First-principles data

According to G0W0@HSE06 with spin-orbit coupling, LiGe [R-3m, no. 166] has a signed inversion gap at the G0W0 level (negative when bands are inverted) of -0.97 eV, a G0W0 class margin of 0.97 eV and a lasting inversion energy E_inv at the G_0W_0 level of -0.97 eV.
According to G0W0@HSE06 with spin-orbit coupling, LiAgGa2Se4 [I-4, no. 82] has a signed inversion gap at the G0W0 level (negative when bands are inverted) of 2.81 eV and a G0W0 class margin of 2.81 eV.